{"formula": "monoclinic Rb2Ba3Cu2Sb2S10", "sg": "C2/m", "xc": "r²SCAN+rVV10", "50 K vibrational entropy [J/(mol K)]": 118, "100 K vibrational entropy [J/(mol K)]": 294, "200 K vibrational entropy [J/(mol K)]": 553, "298 K vibrational entropy [J/(mol K)]": 724, "600 K vibrational entropy [J/(mol K)]": 1045, "1000 K vibrational entropy [J/(mol K)]": 1284}
{"formula": "Zr6AlTe2", "sg": "P-62m", "xc": "r²SCAN", "50 K vibrational entropy [J/(mol K)]": 33.3, "100 K vibrational entropy [J/(mol K)]": 111.6, "200 K vibrational entropy [J/(mol K)]": 234.9, "298 K vibrational entropy [J/(mol K)]": 317.7, "600 K vibrational entropy [J/(mol K)]": 469.8, "1000 K vibrational entropy [J/(mol K)]": 583.2}
{"formula": "Pb6MoO6(BO3)2", "sg": "Cmcm", "xc": "r²SCAN+rVV10", "50 K vibrational entropy [J/(mol K)]": 105, "100 K vibrational entropy [J/(mol K)]": 242, "200 K vibrational entropy [J/(mol K)]": 445, "298 K vibrational entropy [J/(mol K)]": 594, "600 K vibrational entropy [J/(mol K)]": 903, "1000 K vibrational entropy [J/(mol K)]": 1153}
{"formula": "triclinic Ba3Al4O9", "sg": "P-1", "xc": "r²SCAN", "50 K vibrational entropy [J/(mol K)]": 34, "100 K vibrational entropy [J/(mol K)]": 99, "200 K vibrational entropy [J/(mol K)]": 224, "298 K vibrational entropy [J/(mol K)]": 328, "600 K vibrational entropy [J/(mol K)]": 560, "1000 K vibrational entropy [J/(mol K)]": 752}
{"formula": "monoclinic Ag2HgSiSe2S2", "sg": "C2", "xc": "r²SCAN", "50 K vibrational entropy [J/(mol K)]": 77.6, "100 K vibrational entropy [J/(mol K)]": 151.2, "200 K vibrational entropy [J/(mol K)]": 255.2, "298 K vibrational entropy [J/(mol K)]": 326.4, "600 K vibrational entropy [J/(mol K)]": 460.0, "1000 K vibrational entropy [J/(mol K)]": 560.0}
{"formula": "rhombohedral CdRhF6", "sg": "R-3", "xc": "r²SCAN", "50 K vibrational entropy [J/(mol K)]": 27.2, "100 K vibrational entropy [J/(mol K)]": 71.2, "200 K vibrational entropy [J/(mol K)]": 152.0, "298 K vibrational entropy [J/(mol K)]": 214.4, "600 K vibrational entropy [J/(mol K)]": 341.6, "1000 K vibrational entropy [J/(mol K)]": 440.0}
{"formula": "orthorhombic In2Te3", "sg": "Imm2", "xc": "r²SCAN+rVV10", "50 K vibrational entropy [J/(mol K)]": 54.5, "100 K vibrational entropy [J/(mol K)]": 113.0, "200 K vibrational entropy [J/(mol K)]": 189.5, "298 K vibrational entropy [J/(mol K)]": 237.5, "600 K vibrational entropy [J/(mol K)]": 323.5, "1000 K vibrational entropy [J/(mol K)]": 387.0, "expt.": "In2Te3 (F-43m): standard entropy 238.6 J/(mol K) (298 K)"}
{"formula": "ZnFeP2O7", "sg": "P-1", "xc": "r²SCAN+U", "50 K vibrational entropy [J/(mol K)]": 12, "100 K vibrational entropy [J/(mol K)]": 47, "200 K vibrational entropy [J/(mol K)]": 122, "298 K vibrational entropy [J/(mol K)]": 187, "600 K vibrational entropy [J/(mol K)]": 336, "1000 K vibrational entropy [J/(mol K)]": 463}
{"formula": "rhombohedral ScInO3", "sg": "R-3", "xc": "r²SCAN", "50 K vibrational entropy [J/(mol K)]": 4.0, "100 K vibrational entropy [J/(mol K)]": 19.0, "200 K vibrational entropy [J/(mol K)]": 58.0, "298 K vibrational entropy [J/(mol K)]": 93.0, "600 K vibrational entropy [J/(mol K)]": 168.5, "1000 K vibrational entropy [J/(mol K)]": 230.0}
{"formula": "orthorhombic Ca3Al2Si2", "sg": "Immm", "xc": "r²SCAN", "50 K vibrational entropy [J/(mol K)]": 12.6, "100 K vibrational entropy [J/(mol K)]": 56.7, "200 K vibrational entropy [J/(mol K)]": 140.7, "298 K vibrational entropy [J/(mol K)]": 201.6, "600 K vibrational entropy [J/(mol K)]": 317.1, "1000 K vibrational entropy [J/(mol K)]": 405.3}
{"formula": "cubic CsMnF3", "xc": "r²SCAN+U", "50 K vibrational entropy [J/(mol K)]": 14.5, "100 K vibrational entropy [J/(mol K)]": 49.0, "200 K vibrational entropy [J/(mol K)]": 111.0, "298 K vibrational entropy [J/(mol K)]": 155.0, "600 K vibrational entropy [J/(mol K)]": 238.5, "1000 K vibrational entropy [J/(mol K)]": 301.5}
{"formula": "orthorhombic Mo2C", "sg": "Pbcn", "xc": "r²SCAN", "50 K vibrational entropy [J/(mol K)]": 3.0, "100 K vibrational entropy [J/(mol K)]": 16.5, "200 K vibrational entropy [J/(mol K)]": 43.8, "298 K vibrational entropy [J/(mol K)]": 65.1, "600 K vibrational entropy [J/(mol K)]": 110.7, "1000 K vibrational entropy [J/(mol K)]": 147.3, "expt.": "standard entropy 65.8 J/(mol K) (orthorhombic, 298 K)"}